Calculated properties

DFT-r2SCAN gives cubic plutonium hexaboride (PuB6) (Pm-3m) a convex hull distance ΔE_hull of 0.0 meV/atom, a cohesive energy per atom of 6.28 eV per atom, a total DOS at the Fermi energy of 0.36 per eV per atom, an unenhanced Sommerfeld coefficient γ of 5.88 mJ/(mol K²), a theoretical density of 7.37 g/cm³ and a ΔEf with SOC of -0.484 eV per atom. When it is measured, the density is 7.31 g/cm³ (X-ray). DFT-r2SCAN predicts that monoclinic Ga3Pt2Ca2Ge (Cm) has a convex hull distance ΔE_hull of 21 meV/atom, a cohesive energy per atom of 4.32 eV per atom, a total DOS at the Fermi energy of 0.34 per eV per atom, an unenhanced Sommerfeld coefficient γ of 6.48 mJ/(mol K²), a theoretical density of 8.28 g/cm³ and a ΔEf with SOC of -0.823 eV per atom. DFT-r2SCAN predicts that orthorhombic IrNiGe (Pnma) has a convex hull distance ΔE_hull of 71 meV/atom, a cohesive energy per atom of 5.40 eV per atom, a total DOS at the Fermi energy of 0.61 per eV per atom, an unenhanced Sommerfeld coefficient γ of 4.32 mJ/(mol K²), a theoretical density of 13.74 g/cm³ and a ΔEf with SOC of -0.174 eV per atom. r2SCAN+rVV10 predicts that monoclinic PdCo5Te12 (C2/m) has a convex hull distance ΔE_hull of 32 meV/atom, a cohesive energy per atom of 3.49 eV per atom, a total DOS at the Fermi energy of 0.42 per eV per atom, an unenhanced Sommerfeld coefficient γ of 18.0 mJ/(mol K²), a theoretical density of 7.61 g/cm³ and a ΔEf with SOC of -0.186 eV per atom. DFT-r2SCAN gives orthorhombic GaIn5Rh6 (Cmmm) a convex hull distance ΔE_hull of 24 meV/atom, a cohesive energy per atom of 4.48 eV per atom, a total DOS at the Fermi energy of 0.56 per eV per atom, an unenhanced Sommerfeld coefficient γ of 15.8 mJ/(mol K²) and a theoretical density of 10.92 g/cm³. DFT-r2SCAN gives orthorhombic Sn4Pd4Ca3 (Immm) a convex hull distance ΔE_hull of 69 meV/atom, a cohesive energy per atom of 3.96 eV per atom, a total DOS at the Fermi energy of 0.47 per eV per atom, an unenhanced Sommerfeld coefficient γ of 12.2 mJ/(mol K²), a theoretical density of 6.65 g/cm³ and a ΔEf with SOC of -0.709 eV per atom. DFT-r2SCAN predicts that monoclinic Ni5Y2B4 (C2/m) has a convex hull distance ΔE_hull of 28 meV/atom, a cohesive energy per atom of 5.65 eV per atom, a total DOS at the Fermi energy of 0.45 per eV per atom, an unenhanced Sommerfeld coefficient γ of 11.7 mJ/(mol K²) and a theoretical density of 6.59 g/cm³. DFT-r2SCAN gives orthorhombic ZnCuNi4 (Cmmm) a convex hull distance ΔE_hull of 35 meV/atom, a cohesive energy per atom of 4.05 eV per atom, a total DOS at the Fermi energy of 1.24 per eV per atom, an unenhanced Sommerfeld coefficient γ of 17.58 mJ/(mol K²) and a theoretical density of 9.14 g/cm³. DFT-r2SCAN predicts that tetragonal Rh2La2Ca (P4/mbm) has a convex hull distance ΔE_hull of 70 meV/atom, a cohesive energy per atom of 4.75 eV per atom, a total DOS at the Fermi energy of 0.47 per eV per atom, an unenhanced Sommerfeld coefficient γ of 5.60 mJ/(mol K²) and a theoretical density of 6.87 g/cm³. DFT-r2SCAN predicts that Ti4CoPd3 (P4/mmm) has a convex hull distance ΔE_hull of 31 meV/atom, a cohesive energy per atom of 4.96 eV per atom, a total DOS at the Fermi energy of 0.85 per eV per atom, an unenhanced Sommerfeld coefficient γ of 16.08 mJ/(mol K²) and a theoretical density of 7.92 g/cm³. DFT-r2SCAN predicts that rhombohedral W2V3Ti2 (R-3m) has a convex hull distance ΔE_hull of 33 meV/atom, a cohesive energy per atom of 5.64 eV per atom, a total DOS at the Fermi energy of 0.92 per eV per atom, an unenhanced Sommerfeld coefficient γ of 15.26 mJ/(mol K²), a theoretical density of 9.61 g/cm³ and a ΔEf with SOC of -0.010 eV per atom. DFT-r2SCAN gives monoclinic Pt3Si (P21/m) a convex hull distance ΔE_hull of 121 meV/atom, a cohesive energy per atom of 5.91 eV per atom, a total DOS at the Fermi energy of 0.35 per eV per atom, an unenhanced Sommerfeld coefficient γ of 3.28 mJ/(mol K²), a theoretical density of 16.96 g/cm³ and a ΔEf with SOC of -0.440 eV per atom. When Pt3Si (phase not stated) is measured, the density is 17.549 g/cm³ (X-ray) and the formation enthalpy is -211 kJ/mol, or -0.546 eV/atom (298 K). DFT-r2SCAN gives ZrPd12Cu6 (R-3) a convex hull distance ΔE_hull of 41 meV/atom, a cohesive energy per atom of 4.35 eV per atom, a total DOS at the Fermi energy of 0.41 per eV per atom, an unenhanced Sommerfeld coefficient γ of 18.2 mJ/(mol K²) and a theoretical density of 10.74 g/cm³. DFT-r2SCAN predicts that RhAu8 (I4/mmm) has a convex hull distance ΔE_hull of 55 meV/atom, a cohesive energy per atom of 3.59 eV per atom, a total DOS at the Fermi energy of 0.50 per eV per atom, an unenhanced Sommerfeld coefficient γ of 10.71 mJ/(mol K²), a theoretical density of 18.12 g/cm³ and a ΔEf with SOC of 0.047 eV per atom. DFT-r2SCAN gives tetragonal PtHfBa (P4/nmm) a convex hull distance ΔE_hull of 65 meV/atom, a cohesive energy per atom of 5.44 eV per atom, a total DOS at the Fermi energy of 1.00 per eV per atom, an unenhanced Sommerfeld coefficient γ of 7.05 mJ/(mol K²), a theoretical density of 9.95 g/cm³ and a ΔEf with SOC of -0.748 eV per atom. r2SCAN+rVV10 predicts that orthorhombic BiNiLa3 (Pnma) has a convex hull distance ΔE_hull of 0.0 meV/atom, a cohesive energy per atom of 4.71 eV per atom, a total DOS at the Fermi energy of 0.30 per eV per atom, an unenhanced Sommerfeld coefficient γ of 3.55 mJ/(mol K²), a theoretical density of 7.46 g/cm³ and a ΔEf with SOC of -0.671 eV per atom.